Calculated properties

r2SCAN+rVV10 with HSE06 band edges gives an orthorhombic Ag<sub>2</sub>SO<sub>4</sub> (011)/rhombohedral NaYS<sub>2</sub> (10-14) junction a VBO (Ag<sub>2</sub>SO<sub>4</sub> relative to NaYS<sub>2</sub>) of -0.430 eV and a CBO (Ag<sub>2</sub>SO<sub>4</sub> relative to NaYS<sub>2</sub>) of -0.449 eV.
r²SCAN gives MnPd<sub>5</sub>Au<sub>6</sub> [Cmmm, #65] a Mn 3d PDOS per atom integrated over occupied states of 5.4, a centre of gravity of the occupied Mn 3d states with respect to the Fermi energy of -3.39 eV, a Pd 4d PDOS per atom integrated over occupied states of 9.4, a centre of gravity of the occupied Pd 4d states with respect to the Fermi energy of -2.23 eV, an Au 5d PDOS per atom integrated over occupied states of 9.7 and a centre of gravity of the occupied Au 5d states with respect to the Fermi energy of -4.32 eV.
r2SCAN+U predicts that AlCrGeO6 [P42nm] has a K/μ of 1.71, a speed of sound (longitudinal) of 9.26 km s⁻¹, a transverse speed of sound of 5.30 km s⁻¹, an average speed of sound of 5.89 km s⁻¹, a Debye temperature θ<sub>D</sub> of 838 K and a theoretical minimum κ<sub>L</sub> of 2.5 W/mK.
r²SCAN predicts that MgCoSn<sub>4</sub> [P4/mmm, #123] has a magnetic moment per atom of 0.00 μ_B/atom.
r2SCAN+rVV10 predicts that Na<sub>4</sub>Ca<sub>2</sub>GeAs<sub>4</sub> [Cc, #9] has a hull distance of 0.0 meV per atom, a cohesive energy per atom of 3.10 eV per atom and a theoretical density of 3.32 g/cc.
r²SCAN predicts that In<sub>2</sub>SiO<sub>5</sub> [Pnnm, #58] (T = 300 K) has a size of cubic forces relative to harmonic forces in per cent for classical thermal motion of 15, a % of heat-carrying phonon scattering from 4ph processes of 7 and a coherences' conductivity κ<sub>C</sub> as a percentage of total lattice thermal conductivity of 4.
r2SCAN+rVV10 predicts that Li<sub>2</sub>SrThSe<sub>4</sub> [P2/m, #10] has a hull distance of 62 meV per atom, a cohesive energy per atom of 4.64 eV per atom, a theoretical density of 5.31 g/cc and a SOC-corrected formation energy of -1.844 eV per atom.
r2SCAN+U predicts that Ba3CeU2O9 [P3m1] has a conduction-band density-of-states effective mass of 4.7 m₀, a conduction-band effective DOS at 300 K of 2.6e+20 cm⁻³, an energy offset of the next same-spin conduction band of 0.00 eV, a spin splitting between the conduction band edges of 0.21 eV, an effective hole mass for density of states calculations of 21 m₀ and a hole effective density of states (Nv) at 300 K of 2.5e+21 cm⁻³.